{"formula": "Au2Se2BrCl", "sg": "P1", "xc": "PET-OMAD-S+D3(BJ) (machine-learned potential)", "volume of the unit cell [Å³]": 146.6, "number of atoms in the cell": 6}